Simulation summary

We ran r2SCAN+D3(BJ)-ATM on triclinic C4Br4S3 (space group P-1) and found that its unit cell volume (Z = 2) is 508.5 Å³ and its volume per atom is 23.11 Å³.
We ran MACE-MPA-0 (machine-learned potential) on monoclinic MoHf2C3 (space group C2/m) and found that its unit cell volume is 141.2 Å³, its number of formula units Z is 2 and its volume per atom is 11.76 Å³.
We ran GGA-PBE on rhombohedral Ni4Au2Fe (space group R-3m) and found that its unit cell volume (hexagonal axes) is 282.0 Å³ and its number of atoms in the cell is 21.
We ran r2SCAN meta-GGA on tetragonal LiBF4 (space group I-42m) and found that its unit cell volume (Z = 2) is 123.7 Å³.
When CuAlS2 (space group P-4m2) is calculated with r2SCAN meta-GGA, the unit cell volume (4 atoms) is 73.28 Å³.
When CsOs2O6 (space group Fd-3m) is calculated with optB86b-vdW, the unit cell volume is 1056 Å³ and the number of atoms in the cell is 72.
We ran MACE-MPA-0 (machine-learned potential) on HfTa2Nb2N5 (space group I4mm) and found that its unit cell volume (20 atoms) is 223.1 Å³.
When orthorhombic ZnIrY2 (space group Amm2) is calculated with r2SCAN meta-GGA, the unit cell volume (Z = 2) is 178.2 Å³ and the volume per atom is 22.27 Å³.
When MgLuCu2 (space group Cmcm) is calculated with r2SCAN meta-GGA, the unit cell volume (16 atoms) is 294.9 Å³.
When trigonal VTaZr2N4 (space group P3m1) is calculated with DFT-LDA, the unit cell volume is 83.41 Å³ and the number of atoms in the cell is 8.
When monoclinic SnTiHfSe3S3 (space group Cm) is calculated with PET-OMat-S+D3(BJ) (machine-learned potential), the unit cell volume (Z = 2) is 403.7 Å³ and the volume per atom is 22.43 Å³.
When trigonal Rb6Te2SeS (space group P3) is calculated with PET-MAD-S 1.6 (machine-learned potential), the unit cell volume is 412.6 Å³ and the number of formula units Z is 1.
When monoclinic Zr2As2Te (space group P21/m) is calculated with r2SCAN+rVV10, the unit cell volume is 1838 Å³ and the number of atoms in the cell is 80.
When monoclinic KSbO2 (space group C2/c) is calculated with r2SCAN+rVV10, the unit cell volume is 289.4 Å³ and the number of atoms in the cell is 16.
When AuCu3-type Sn3Th (space group Pm-3m) is calculated with r2SCAN meta-GGA, the unit cell volume (Z = 1) is 106.7 Å³.
When monoclinic Hg2Ca3AsP3 (space group Cm) is calculated with HSE06 hybrid DFT, the unit cell volume is 410.3 Å³, the number of formula units Z is 2 and the volume per atom is 22.80 Å³.
When cubic IrNdSi (space group P213) is calculated with GGA-PBE, the unit cell volume (12 atoms) is 256.9 Å³ and the volume per atom is 21.41 Å³.
When orthorhombic Cd2ZnLi3Rb3S6 (space group F222) is calculated with GGA-PBEsol, the unit cell volume is 1358 Å³, the number of atoms in the cell is 60 and the volume per atom is 22.64 Å³.
We ran r2SCAN meta-GGA on tetragonal ordered Cd0.2Zn0.8O (space group I-4) and found that its unit cell volume (20 atoms) is 253.2 Å³.
When K2NiF4-type Ca2GeO4 is calculated with r2SCAN meta-GGA, the unit cell volume (Z = 2) is 164.0 Å³.
When cubic Mo4GaS8 (space group F-43m) is calculated with LAK, the unit cell volume (52 atoms) is 982.3 Å³.
We ran PET-OMat-S (machine-learned potential) on trigonal Mg3HgS3Se (space group P3m1) and found that its unit cell volume (8 atoms) is 199.7 Å³.
When 21R-SiC is calculated with PET-OMAD-S (machine-learned potential), the unit cell volume (hexagonal axes) is 434.6 Å³ and the number of atoms in the cell is 42.
We ran BEEF-vdW on orthorhombic Al4RhCu3 (space group Cmmm) and found that its unit cell volume is 215.8 Å³ and its number of formula units Z is 2.
When rhombohedral Ti2CSb (space group R-3m) is calculated with DFT-LDA, the unit cell volume (hexagonal axes) is 174.2 Å³, the number of formula units Z is 3 and the volume per atom is 14.52 Å³.
When ZnSiSb2 (space group I-42d) is calculated with GGA-PBEsol, the unit cell volume (Z = 4) is 432.8 Å³ and the volume per atom is 27.05 Å³.
We ran r2SCAN meta-GGA on Ni3CuAl2 (space group P4/mmm) and found that its unit cell volume is 68.55 Å³ and its number of atoms in the cell is 6.
We ran r2SCAN+D3(BJ) on triclinic C6H8B2Te4 (space group P-1) and found that its unit cell volume is 330.7 Å³, its number of atoms in the cell is 20 and its volume per atom is 16.54 Å³.
We ran r2SCAN meta-GGA on orthorhombic IrRu2Nb3 (space group Cmmm) and found that its unit cell volume is 380.4 Å³ and its number of formula units Z is 4.
We ran r2SCAN meta-GGA on tetragonal Ir6MnMo (space group P4/mmm) and found that its unit cell volume (8 atoms) is 113.8 Å³.
When tetragonal GaCuBSe4 (space group I-4) is calculated with GGA-PBE, the unit cell volume (14 atoms) is 294.3 Å³ and the volume per atom is 21.02 Å³.
When rhombohedral ScCdMgN (space group R3m) is calculated with r2SCAN meta-GGA, the unit cell volume (hexagonal axes) is 830.5 Å³ and the number of formula units Z is 12.